r2SCAN gives Mg2AgZn in Pmmm, no. 47 a real dielectric function ε_1(633 nm) of -32 and a dielectric loss factor ε″ at 633 nm wavelength of 16. r2SCAN predicts that AmZn5 in P6/mmm, no. 191 has a real dielectric function ε_1(633 nm) of -2.9 and a dielectric loss factor ε″ at 633 nm wavelength of 23. r2SCAN predicts that Ti3Nb3Al2 in Pmmm, no. 47 has a real dielectric function ε_1(633 nm) of 0.30 and a dielectric loss factor ε″ at 633 nm wavelength of 29. r2SCAN gives TbPdTl in P-62m, no. 189 a real dielectric function ε_1(633 nm) of 4.4 and a dielectric loss factor ε″ at 633 nm wavelength of 19. r2SCAN predicts that CaPdCd2 in Pnma, no. 62 has a real dielectric function ε_1(633 nm) of -10 and a dielectric loss factor ε″ at 633 nm wavelength of 12. r2SCAN predicts that Nb2CoAl3 in P63/mmc, no. 194 has a real dielectric function ε_1(633 nm) of 2.9 and a dielectric loss factor ε″ at 633 nm wavelength of 23. r2SCAN predicts that Sc3Hf3NbN8 in R-3m, no. 166 has a real dielectric function ε_1(633 nm) of 2.5 and a dielectric loss factor ε″ at 633 nm wavelength of 0.71. r2SCAN gives CuPdS2 in Pmna a real dielectric function ε_1(633 nm) of 7.5 and a dielectric loss factor ε″ at 633 nm wavelength of 11. r2SCAN predicts that HfZrSi in Fmmm, no. 69 has a real dielectric function ε_1(633 nm) of 4.0 and a dielectric loss factor ε″ at 633 nm wavelength of 19. r2SCAN predicts that MgPd5Cu4 in P4/mmm, no. 123 has a real dielectric function ε_1(633 nm) of -9.2 and a dielectric loss factor ε″ at 633 nm wavelength of 19. r2SCAN predicts that LaGaC in C2/m, no. 12 has a real dielectric function ε_1(633 nm) of 0.88 and a dielectric loss factor ε″ at 633 nm wavelength of 18. r2SCAN gives SrPd2Ag10 in Fmmm, no. 69 a real dielectric function ε_1(633 nm) of -11 and a dielectric loss factor ε″ at 633 nm wavelength of 8.1. r2SCAN gives Sr2Pd5In4 in Fmmm, no. 69 a real dielectric function ε_1(633 nm) of -7.2 and a dielectric loss factor ε″ at 633 nm wavelength of 12. r2SCAN predicts that HfTe in I41md, no. 109 has a real dielectric function ε_1(633 nm) of 7.6 and a dielectric loss factor ε″ at 633 nm wavelength of 17. r2SCAN gives Fe3Co2Ni3 in Immm, no. 71 a real dielectric function ε_1(633 nm) of -7.2 and a dielectric loss factor ε″ at 633 nm wavelength of 25. r2SCAN gives Y2RuRh in Fm-3m a real dielectric function ε_1(633 nm) of -4.2 and a dielectric loss factor ε″ at 633 nm wavelength of 8.8. r2SCAN gives Nb5Te in Cmmm, no. 65 a real dielectric function ε_1(633 nm) of -2.6 and a dielectric loss factor ε″ at 633 nm wavelength of 28. r2SCAN predicts that Ba2Ir2In3 in C2/m has a real dielectric function ε_1(633 nm) of -0.07 and a dielectric loss factor ε″ at 633 nm wavelength of 13. r2SCAN predicts that Ba2CoIrGa6 in R-3m, no. 166 has a real dielectric function ε_1(633 nm) of 5.8 and a dielectric loss factor ε″ at 633 nm wavelength of 18. r2SCAN predicts that Zr6Co2Ag in Immm, no. 71 has a real dielectric function ε_1(633 nm) of -2.6 and a dielectric loss factor ε″ at 633 nm wavelength of 21. r2SCAN gives Sr2MgNi3As4 in P-4m2, no. 115 a real dielectric function ε_1(633 nm) of 0.54 and a dielectric loss factor ε″ at 633 nm wavelength of 4.4. r2SCAN predicts that PdAg2Au in F-43m has a real dielectric function ε_1(633 nm) of -6.8 and a dielectric loss factor ε″ at 633 nm wavelength of 11. r2SCAN predicts that ScNi9Zn2 in P4/mmm has a real dielectric function ε_1(633 nm) of -14 and a dielectric loss factor ε″ at 633 nm wavelength of 23. r2SCAN predicts that La2IrSn in Cmcm has a real dielectric function ε_1(633 nm) of 2.3 and a dielectric loss factor ε″ at 633 nm wavelength of 13.